Simulation summary

- Mo4 Ti3 V1 [No. 71]: DFT-r2SCAN unit-cell volume (16 atoms) 247.2 Å³
- Au3 Bi1 Sb2 Sn6 [No. 12]: HISS volume of the unit cell (Z = 2) 617.8 Å³
- Al1 Ga1 O8 Os4 [No. 216]: DFT-PBEsol volume of the conventional unit cell 616.5 Å³, number of formula units Z 4, volume per atom 11.01 Å³
- Ge1 Na1 Nb1 O5 [No. 15]: DFT-r2SCAN conventional cell volume (32 atoms) 411.5 Å³
- Br4 Hf1 I2 Rb2 [No. 12]: PET-OMat-S (machine-learned potential) cell volume V 741.6 Å³, number of atoms in the cell 18, volume per atom 41.20 Å³
- MgCu2SiSeTe3 [Cm]: DFT-r2SCAN conventional cell volume (16 atoms) 419.7 Å³
- Br3 Hg1 [No. 5]: DFT-r2SCAN (remark: doubtful: it relaxed to a cell whose proportions differ from the given one's by over 8%) unit cell volume (16 atoms) 560.8 Å³, volume per atom 35.05 Å³
- Be3CdZn3Se7 [R3m]: DFT-r2SCAN conventional cell volume (hexagonal axes) 887.3 Å³, number of atoms in the cell 42
- Ag1 Cu2 F9 K3 [No. 2]: r2SCAN+U unit cell volume (Z = 1) 211.6 Å³
- Al4 Fe3 Ru1 [No. 123]: DFT-r2SCAN unit cell volume 101.8 Å³, number of formula units Z 1
- La2 O7 Zr2 [No. 227]: B3LYP unit cell volume 1290 Å³, number of formula units Z 8, volume per atom 14.66 Å³
- Cu1 Eu1 [No. 194]: HSEsol conventional cell volume (Z = 4) 233.1 Å³, volume per atom 29.14 Å³
- MgPdZn2 [I4/mmm]: DFT-HSE06 unit-cell volume (8 atoms) 121.2 Å³, volume per atom 15.15 Å³
- Ag1 As6 Au1 Ca4 Cu8 [No. 121]: DFT-PBEsol unit-cell volume (Z = 2) 692.9 Å³, volume per atom 17.32 Å³
- Mo1 P1 [No. 109]: MACE-MPA-0 (machine-learned potential) volume of the unit cell 110.6 Å³, number of formula units Z 4
- In4Ga2NSb5 [P3m1]: DFT-r2SCAN cell volume V (12 atoms) 355.9 Å³, volume per atom 29.66 Å³
- KYZr2O6 [P4/mmm]: DFT-PBEsol volume of the unit cell (Z = 1) 135.4 Å³, volume per atom 13.54 Å³
- B1 Mg3 N3 [No. 123]: PET-OMAD-S (machine-learned potential) unit cell volume 74.86 Å³, number of formula units Z 1
- O1 Rb1 Te1 Y1 [No. 25]: DFT-PBEsol cell volume (4 atoms) 130.5 Å³
- InSiSe3 [R-3]: rev-vdW-DF2 cell volume (hexagonal axes) 753.3 Å³, number of atoms in the cell 30
- Al2 Ca1 S4 [No. 70]: r2SCANh cell volume 4897 Å³, number of formula units Z 32, volume per atom 21.86 Å³
- Cu2 Rh1 S4 [No. 74]: DFT-r2SCAN volume of the conventional unit cell (28 atoms) 467.0 Å³
- As2 In5 P3 [No. 119]: SevenNet-0 (machine-learned potential) volume of the conventional unit cell 549.7 Å³, number of formula units Z 2
- Ti3N2O3 [Cmcm]: DFT-r2SCAN unit cell volume 365.5 Å³, number of atoms in the cell 32, volume per atom 11.42 Å³